Simulation summary

r²SCAN gives Cu3Mn2O4Se4Sr4 (C222, No. 21) a formation energy relative to the convex hull of 38 meV per atom, an E_coh per atom of 4.60 eV/atom, a Fermi-level density of states of 0.07 per eV per atom, an unenhanced Sommerfeld coefficient γ of 2.5 mJ/(mol K²) and a theoretical density of 5.83 g cm⁻³.